bcc In by r2SCAN => unit cell volume 53.03 Å³, number of atoms in the cell 2
PbTl4O3 (#160) by r2SCAN => unit cell volume (hexagonal axes) 552.2 Å³, number of formula units Z 3
NiGa2O4 (Imma) by r2SCAN+U => unit cell volume (Z = 4) 282.5 Å³
AgCu5 (#216) by r2SCAN => unit cell volume (24 atoms) 308.4 Å³
AlCsTe2 (#5) by PET-OMAD-S (machine-learned potential) (remark: doubtful) => unit cell volume (Z = 4) 702.7 Å³
Ti2TaHfO8 (#47) by PBEsol => conventional cell volume (12 atoms) 135.4 Å³
cotunnite HfO2 (#62) by PBEsol => cell volume V 117.0 Å³, number of atoms in the cell 12
Na3GaF6 (Fm-3m) by SCAN => conventional cell volume 519.6 Å³, number of formula units Z 4, volume per atom 12.99 Å³
CsHO (Cmc21) by r2SCAN+D3(BJ)+SOC => cell volume (12 atoms) 217.5 Å³
NiFe2W (#123) by PBEsol => unit cell volume (4 atoms) 45.80 Å³, volume per atom 11.45 Å³
TaRb2Cl6 (#225) by MACE-MPA-0 (machine-learned potential) => volume of the conventional unit cell (36 atoms) 1094 Å³
Ga2InLa3 (#123) by r2SCAN => unit-cell volume 169.1 Å³, number of atoms in the cell 6
Np2CrK2Se6 (#12) by r2SCAN+rVV10 => volume of the unit cell 650.3 Å³, number of atoms in the cell 22
NbO2 (#12) by PBE => cell volume (Z = 8) 330.3 Å³
fcc Fe (#225) by r2SCAN (remark: not the ground state; doubtful) => cell volume (4 atoms) 48.72 Å³
GeSi3 (C2/m) by GFN1-xTB (tight binding) => volume of the conventional unit cell (16 atoms) 360.4 Å³, volume per atom 22.53 Å³
CsAlSiO4 (Pna21) by MACE-MPA-0 (machine-learned potential) => unit cell volume 479.3 Å³, number of formula units Z 4
NbMoVC3 (#44) by PBEsol => conventional cell volume 120.0 Å³, number of atoms in the cell 12, volume per atom 10.00 Å³
Co2B (I4/mcm) by revPBE => conventional cell volume 106.4 Å³, number of atoms in the cell 12
Li4Fe3NiO8 (R-3m) by PET-OMat-S (machine-learned potential) => conventional cell volume (hexagonal axes, 48 atoms) 442.5 Å³, volume per atom 9.219 Å³
AgCa3Sr (#221) by LDA => volume of the conventional unit cell 187.8 Å³, number of formula units Z 1
IrMo (#123) by PBEsol => unit cell volume 29.12 Å³, number of formula units Z 1, volume per atom 14.56 Å³
BiAlCdTe (#8) by PBEsol => unit-cell volume 263.7 Å³, number of formula units Z 2
paramontroseite VO2 by HSE06 => cell volume 128.0 Å³, number of formula units Z 4